DFT (r2SCAN) gives K2PaTe3O12 (space group R-3m) a DOS(E_F) of 0.082 per eV per atom.